Computed values

Crystal; Space group; Method; Result
iron(IV) fluoride; P2₁2₁2₁, #19; r2SCAN+U; "Curie point T_c 81 K; mean-field critical temperature 131 K; paramagnetic Curie–Weiss temperature 131 K; magnon energy bandwidth 34 meV; D_sw 33 meV Å²; exchange stiffness parameter 0.86 pJ/m"
Tl₂TiO₅; Pnma, #62; r2SCAN+U+rVV10; atomic volume 13.3 Å³ per atom